DFT results

MoNi2 [C2/c]
functional: SOGGA
cell volume (Z = 4): 142.0 Å³

Sr2PbTiO6 [P4mm]
functional: PBE
volume of the conventional unit cell: 151.5 Å³
number of formula units Z: 1

C6H8FNS2 [P41]
functional: rVV10
conventional cell volume (72 atoms): 699.7 Å³

HgZnSeTe [R3m]
functional: r²SCAN
unit-cell volume (hexagonal axes, 24 atoms): 696.0 Å³

KLiS [P4/nmm]
functional: r²SCAN+rVV10
volume of the unit cell (6 atoms): 127.0 Å³

Au2As3 [C2/m]
functional: r²SCAN
unit cell volume: 450.0 Å³
number of atoms in the cell: 20
volume per atom: 22.50 Å³

CdHg4Se5 [I-4m2]
functional: PET-MAD-S 1.6 (machine-learned potential)
cell volume: 592.1 Å³
number of formula units Z: 2

La4ScIn5 [P4/mmm]
functional: r²SCAN
unit-cell volume: 291.4 Å³
number of formula units Z: 1

KICl4 [I4/mcm]
functional: r²SCAN
cell volume V (24 atoms): 767.5 Å³
volume per atom: 31.98 Å³

Lu3GeSe2 [Immm]
functional: r²SCAN-L
unit cell volume: 274.7 Å³
number of atoms in the cell: 12

Y3GeC [Pm-3m]
functional: HSE06
unit cell volume: 110.7 Å³
number of formula units Z: 1
volume per atom: 22.14 Å³

CdZn5O6 [Cm]
functional: PBE
unit-cell volume: 314.7 Å³
number of atoms in the cell: 24
volume per atom: 13.11 Å³

NbWAl10 [P312]
functional: rSCAN
unit cell volume (12 atoms): 186.2 Å³

MgIr4 [I4/m]
functional: PBEsol
volume of the conventional unit cell (10 atoms): 142.5 Å³
volume per atom: 14.25 Å³

CuS2C2O6Cl6 [P-1]
functional: r²SCAN+D3(BJ)
volume of the conventional unit cell: 278.6 Å³
number of atoms in the cell: 17
volume per atom: 16.39 Å³

RaSr2(O2)3 [C2/c]
functional: r²SCAN
unit cell volume: 562.3 Å³
number of atoms in the cell: 36

Sc6Co2Sn [Immm]
functional: r²SCAN
unit cell volume (36 atoms): 726.8 Å³

La27Pt17Ge [P1]
functional: r²SCAN
unit cell volume (45 atoms): 1264 Å³

ZrTiS2Se2 [C2/m]
functional: r²SCAN+D3(BJ)
unit cell volume: 265.7 Å³
number of formula units Z: 2

Bi2OF4 [C2/c]
functional: r²SCAN
cell volume: 393.4 Å³
number of atoms in the cell: 28

HgSO4 [I41/amd]
functional: r²SCANh
unit cell volume: 313.7 Å³
number of atoms in the cell: 24
volume per atom: 13.07 Å³

RhCoAl2 [C2/m]
functional: PET-OMat-S (machine-learned potential)
remark: not the ground state
conventional cell volume: 106.8 Å³
number of formula units Z: 2

WTiSi2 [Pmm2]
functional: PBEsol
volume of the unit cell (4 atoms): 57.54 Å³

CaYRhPd [P4mm]
functional: r²SCAN
volume of the conventional unit cell: 83.00 Å³
number of formula units Z: 1